Formula; Space group; Case; Method; Remark; Result
CdBeZn2O4; I-42m; -; SevenNet-l3i5 (machine-learned potential); without LO-TO splitting; maximum zone-center phonon frequency (no LO-TO splitting) 671 cm^-1
t-LaVO4; -; -; DFT-r2SCAN; -; "conduction-band effective mass parallel to the ab plane 1.4 m0; electron mass parallel to the c-axis 1.1 m0"
RbC; P-62m; -; r²SCAN+D4; without LO-TO splitting; maximum zone-center phonon frequency (no LO-TO splitting) 1887 cm^-1
ZnMo2O7; P21; -; DFT-r2SCAN; -; "hole eff. mass (18° from a) 2.8 m0; mh* along b 4.5 m0; valence-band hole effective mass at an angle of 18° to the reciprocal axis c* 15 m0"
CoNi2As4; C2/m; -; DFT-r2SCAN; -; "mean Bader atomic volume of cobalt 10.7 Å³; mean Bader atomic volume of nickel 11.3 Å³; mean Bader atomic volume of arsenic 17.6 Å³"
KBePO4; Pna21; C dopant on an O site, on the 4a site, fractional coordinates 0.01, 0.59, 0.01; r²SCAN with HSE06 band edges; -; "E(2-/-) - E_VBM 6.07 eV; E_CBM - E(2-/-) 1.13 eV"
Tm2S3; R-3c; electrons; r²SCAN + SOC; -; "Seebeck coefficient S at T = 900 K and doping concentration 1e+18 cm⁻³ -786 μV/K; Seebeck coefficient S at T = 900 K and doping concentration 1e+19 cm⁻³ -587 μV/K; Seebeck coefficient S at T = 900 K and doping concentration 1e+20 cm⁻³ -389 μV/K; Seebeck coefficient S at T = 900 K and doping concentration 1e+21 cm⁻³ -192 μV/K"
NaIn2GaF6; Fm-3m; -; DFT-PBEsol; -; compression modulus 50 GPa